Computed values

lithium titanium arsenide LiTiAs [Pnma] / r2SCAN meta-GGA / volume of the unit cell: 177.8 Å³ / number of formula units Z: 4 / volume per atom: 14.82 Å³
BaCuSi [P-6m2] / r2SCAN meta-GGA / unit-cell volume (3 atoms): 75.38 Å³ / volume per atom: 25.13 Å³
WRuSiGe3 [Amm2] / DFT (PBEsol) / conventional cell volume (Z = 2): 173.6 Å³
potassium zinc sulfide K6ZnS4 [P63mc] / PET-OMat-S (machine-learned potential) / unit-cell volume: 652.9 Å³ / number of atoms in the cell: 22
V2CSe2 [R-3m] / r²SCAN+D3(BJ) / volume of the conventional unit cell (hexagonal axes): 223.9 Å³ / number of formula units Z: 3
chalcopyrite cadmium tin arsenide / DFT-LDA / cell volume V: 434.4 Å³ / number of formula units Z: 4
cadmium mercury bismuth arsenide CdHgBi2As2 [Pm] / rMS-RPBEl / cell volume V: 162.1 Å³ / number of formula units Z: 1
IrAu3Zn4 [P4/mmm] / r2SCAN meta-GGA / volume of the conventional unit cell: 120.4 Å³ / number of atoms in the cell: 8
In2Ga2AsSc3N8 [Pm] / DFT (PBEsol) / volume of the unit cell: 217.2 Å³ / number of formula units Z: 1
SrMg8Cd7O16 [P-1] / r²SCANh / volume of the unit cell (Z = 1): 361.6 Å³
Y3RuNi2 [P4/mmm] / r²SCAN+rVV10 / unit-cell volume: 114.2 Å³ / number of formula units Z: 1
AlGa4N3O3 [Pmm2] / vdW-DF-cx / unit-cell volume (11 atoms): 134.8 Å³ / volume per atom: 12.25 Å³